{"formula": "YAu4In", "sg": "Cmmm, #65", "xc": "DFT-r2SCAN", "E above hull [meV per atom]": 33, "cohesive energy [eV atom⁻¹]": 3.93, "DOS at the Fermi level [per eV per atom]": 0.36, "γ_band [mJ/(mol K²)]": 5.10, "volumetric mass density [g/cm^3]": 13.89, "ΔHf (incl. SOC) [eV atom⁻¹]": -0.569}
{"formula": "NbTa2Mo", "sg": "F-43m, #216", "xc": "PBEsol+DMFT", "electronic heat capacity coefficient [mJ/(mol K²)]": 10.464}
{"formula": "FeRu3Al4", "sg": "P4/mmm, #123", "case": "at the lattice parameters of FeNi3Al4", "xc": "PBEsol+DMFT", "electronic heat capacity coefficient [mJ/(mol K²)]": 24.912}
{"formula": "La2Pt3Ga4Sn", "sg": "P-4m2, #115", "xc": "DFT-r2SCAN", "E above hull [meV per atom]": 38, "cohesive energy [eV atom⁻¹]": 4.91, "DOS at the Fermi level [per eV per atom]": 0.50, "γ_band [mJ/(mol K²)]": 11.7, "volumetric mass density [g/cm^3]": 10.28, "ΔHf (incl. SOC) [eV atom⁻¹]": -0.946}
{"formula": "Co3PdNi4", "sg": "Cm, #8", "xc": "PBEsol+DMFT", "electronic heat capacity coefficient [mJ/(mol K²)]": 175.12}
{"formula": "Hg2InBr", "sg": "Cmcm, #63", "xc": "r2SCAN+rVV10", "cohesive energy [eV atom⁻¹]": 1.75, "DOS at the Fermi level [per eV per atom]": 0.11, "γ_band [mJ/(mol K²)]": 1.00, "volumetric mass density [g/cm^3]": 8.75, "ΔHf (incl. SOC) [eV atom⁻¹]": -0.328}
{"formula": "SrPd2GeP", "sg": "I4mm, #107", "xc": "PBEsol+DMFT", "electronic heat capacity coefficient [mJ/(mol K²)]": 4.295}
{"formula": "In2GaSn2", "sg": "C2/m, #12", "xc": "DFT-r2SCAN", "E above hull [meV per atom]": 131, "cohesive energy [eV atom⁻¹]": 2.70, "DOS at the Fermi level [per eV per atom]": 0.46, "γ_band [mJ/(mol K²)]": 5.45, "volumetric mass density [g/cm^3]": 7.09, "ΔHf (incl. SOC) [eV atom⁻¹]": 0.133}
{"formula": "Ti3Ni3GeSi2", "sg": "P-62m, #189", "xc": "PBEsol+DMFT", "electronic heat capacity coefficient [mJ/(mol K²)]": 15.534}
{"formula": "LaZn2Al3", "sg": "P6/mmm", "xc": "DFT-r2SCAN", "E above hull [meV per atom]": 58, "cohesive energy [eV atom⁻¹]": 3.31, "DOS at the Fermi level [per eV per atom]": 0.49, "γ_band [mJ/(mol K²)]": 6.90, "volumetric mass density [g/cm^3]": 5.10}
{"formula": "SnP", "sg": "I4mm, #107", "xc": "DFT-r2SCAN", "298.15 K entropy [J/(mol K)]": 68.40}
{"formula": "Nb2MoGa2", "sg": "P4/mbm, #127", "xc": "PBEsol+DMFT", "electronic heat capacity coefficient [mJ/(mol K²)]": 5.325}
{"formula": "VPd2Pt", "sg": "P4/mmm, #123", "case": "(100) plane strained biaxially by -2.4%, remaining dimensions unchanged", "xc": "PBEsol+DMFT", "electronic heat capacity coefficient [mJ/(mol K²)]": 44.36}
{"formula": "NbRh(101) surface", "sg": "P4/mmm, #123", "case": "6.8 Å thin film", "xc": "PBEsol+DMFT", "electronic heat capacity coefficient [mJ/(mol K²)]": 6.816}
{"formula": "RhMoO5", "sg": "Pmma", "xc": "PBEsol+DMFT", "electronic heat capacity coefficient [mJ/(mol K²)]": 6.335}
{"formula": "Mg2RuIn", "sg": "Cmcm", "xc": "PBEsol+DMFT", "electronic heat capacity coefficient [mJ/(mol K²)]": 4.572}
{"formula": "RbNdO2", "sg": "R-3m, #166", "xc": "DFT-r2SCAN", "CV at 50 K [J/(mol K)]": 26.0, "CV at 100 K [J/(mol K)]": 51.6, "CV at 200 K [J/(mol K)]": 78.8, "CV at 298 K [J/(mol K)]": 88.8, "CV at 600 K [J/(mol K)]": 96.8, "CV at 1000 K [J/(mol K)]": 98.8}
{"formula": "ZrPt", "sg": "Cmcm, #63", "xc": "DFT-r2SCAN", "E above hull [meV per atom]": 0.0, "cohesive energy [eV atom⁻¹]": 6.89, "DOS at the Fermi level [per eV per atom]": 0.38, "γ_band [mJ/(mol K²)]": 1.78, "volumetric mass density [g/cm^3]": 12.42, "ΔHf (incl. SOC) [eV atom⁻¹]": -1.199, "lab value": "formation enthalpy = -190 kJ/mol"}
{"formula": "ZrMn3Zn9", "sg": "C2/m, #12", "xc": "DFT-r2SCAN", "E above hull [meV per atom]": 42, "cohesive energy [eV atom⁻¹]": 2.33, "DOS at the Fermi level [per eV per atom]": 0.24, "γ_band [mJ/(mol K²)]": 7.4, "volumetric mass density [g/cm^3]": 7.22}
{"formula": "Y2ScAs3", "sg": "I4/mmm, #139", "xc": "DFT-r2SCAN", "E above hull [meV per atom]": 33, "cohesive energy [eV atom⁻¹]": 5.19, "DOS at the Fermi level [per eV per atom]": 0.09, "γ_band [mJ/(mol K²)]": 1.26, "volumetric mass density [g/cm^3]": 5.29}
{"formula": "amorphous Zr0.95La0.05O1.44N0.36", "xc": "r2SCAN+rVV10", "remark": "a learned potential made the glass", "vibrational entropy S_vib at 300 K [k_B per atom]": 2.31, "ZPVE [meV per atom]": 67.4}
{"formula": "ScTaGe", "sg": "P4/nmm", "xc": "r2SCAN, harmonic, at constant volume", "Cv (r2SCAN, harmonic, T = 298 K) [J/(mol K)]": 70.2}
{"formula": "Mg3MnTa2N6", "sg": "C2/m, #12", "xc": "DFT-r2SCAN", "E above hull [meV per atom]": 45, "cohesive energy [eV atom⁻¹]": 5.59, "DOS at the Fermi level [per eV per atom]": 0.10, "γ_band [mJ/(mol K²)]": 2.8, "volumetric mass density [g/cm^3]": 7.54, "ΔHf (incl. SOC) [eV atom⁻¹]": -1.167}
{"formula": "Mg6GaBi3", "sg": "Pbam", "xc": "r2SCAN+rVV10", "E above hull [meV per atom]": 93, "cohesive energy [eV atom⁻¹]": 2.34, "DOS at the Fermi level [per eV per atom]": 0.17, "γ_band [mJ/(mol K²)]": 4.0, "volumetric mass density [g/cm^3]": 5.41, "ΔHf (incl. SOC) [eV atom⁻¹]": -0.162}